Task: estimate the SevenNet-0 (machine-learned potential) result for TaMoIr2Co4 (Amm2).
Answer: compression modulus 227 GPa

Q: What does r2SCAN+rVV10 give for CaIn2Se4 (Cccm)?
A: The compression modulus is 37 GPa.

Q: What does r2SCAN+rVV10 give for BaAg2BiSb (P4/nmm)?
A: The compression modulus is 56 GPa.

Task: estimate the r2SCAN+rVV10 result for VCo2B4 (Immm).
Answer: compression modulus 315 GPa

Q: What does MACE-MPA-0 (machine-learned potential) give for K6OSeS (P3m1) (1 + 1 superlattice)?
A: The compression modulus is 21 GPa.

Task: estimate the r²SCAN result for YZr3Rh4 (R-3m).
Answer: compression modulus 119 GPa

Task: estimate the r²SCAN result for Nb2Mo3 (I4/mmm).
Answer: compression modulus 234 GPa

Q: What does GGA-PBEsol give for CdSb2 (I4_122)?
A: The compression modulus is 36 GPa.

Q: What does GGA-PBEsol give for Sc2ZrS (C2/m)?
A: The compression modulus is 79 GPa.

Task: estimate the r²SCAN result for V6Cr2Al (C2/m).
Answer: compression modulus 127 GPa

Task: estimate the r²SCAN result for Hf2BSb (P6_3/mmc).
Answer: compression modulus 132 GPa

Task: estimate the r²SCAN result for MgCrSn4 (I4/mcm).
Answer: compression modulus 52 GPa